Computed values

compound & symmetry & case & method & result \\
\hline
Ru2SiO7 & C2/c & - & r2SCAN+rVV10 & density 5.96 g/cm³; energy relative to the most stable decomposition products 77 meV/atom; E$_{coh}$ 5.41 eV atom⁻¹ \\
monoclinic GaCd$_{2}$CuS$_{4}$ (1 1 $\bar{1}$) surface & #8 & - & DFT-r2SCAN & E$_{surf}$ 0.37 J m⁻² \\
monoclinic Y$_{6}$SbAs$_{3}$Se$_{2}$ & #5 & - & DFT-r2SCAN & cell volume per atom 25.3 Å³ per atom \\
monoclinic CuGe$_{2}$As$_{3}$ & #9 & - & DFT-r2SCAN & calculated band gap E$_{g}$ 0.00 eV \\
LiCaBrCl2 & P21/m & - & r2SCAN+rVV10 & convex hull distance ΔE$_{hull}$ 47 meV/atom; E$_{coh}$ 3.92 eV atom⁻¹; density 2.52 g/cm³ \\
HfNb3V2N6 & P3m1 & - & PET-OMAD-S (machine-learned potential) & lowest Γ-point phonon frequency excluding acoustic modes (imaginary reported as negative) 77.33 cm-1 \\
orthorhombic Cu$_{2}$Pd$_{3}$Cr & #65 & - & DFT-r2SCAN & electric field gradient V$_{zz}$ at Cr 0.88 ×10²¹ V/m²; η$_{Q}$(Cr) 0.21; magnitude of C$_{Q}$(Cr) 3.19 MHz; highest ν$_{NQR}$(Cr) 1.61 MHz \\
Ga$_{5}$Ba & - & (10$\bar{1}$0)-oriented slab, approx. thickness 8 Å, Al instead of the outermost Ga & DFT-r2SCAN & work function Φ 4.07 eV \\
hexagonal FeMn$_{3}$W$_{2}$ & #194 & - & DFT-r2SCAN & C$_{11}$ 331 GPa; C$_{12}$ 81.5 GPa; C$_{13}$ 95.3 GPa; C$_{33}$ 401 GPa; C$_{44}$ 131 GPa \\
Ca2Pt4Ge3 & Cmce & - & DFT-r2SCAN & electric field gradient V$_{zz}$ at Ca 1.40 ×10²¹ V/m²; η$_{Q}$(Ca) 0.72; magnitude of C$_{Q}$(Ca) 1.38 MHz; highest ν$_{NQR}$(Ca) 0.280 MHz \\
rhombohedral Al$_{6}$PtLa$_{2}$Si$_{4}$ & #166 & - & DFT-r2SCAN & Im ε$_{inter}$ at ħω = 3 eV 16; Im ε$_{inter}$ at ħω = 5 eV 10 \\
Sr2LaGaO5 & Fmmm & holes & HSE06 with spin–orbit coupling & S (300 K, doping 1e+18 cm⁻³) 592 uV/K; S (300 K, doping 1e+19 cm⁻³) 395 uV/K; S (300 K, doping 1e+20 cm⁻³) 206 uV/K; S (300 K, doping 1e+21 cm⁻³) 76 uV/K \\